Within r²SCAN+rVV10, Ga3AsTe2Se [Cm] is found to have a shear modulus μ of 27.3 GPa, a modulus of elasticity in tension of 67.4 GPa, a lateral contraction ratio ν of 0.24, a theoretical density of 5.41 g/cm³, an incompressibility K of 41.8 GPa and a universal anisotropy factor A_U of 0.79.
Within r²SCAN+rVV10, Sr2ZnAs [Amm2] is found to have a shear modulus μ of 28.1 GPa, a modulus of elasticity in tension of 68.4 GPa, a lateral contraction ratio ν of 0.22, a theoretical density of 4.57 g/cm³, an incompressibility K of 40.6 GPa and a universal anisotropy factor A_U of 0.23.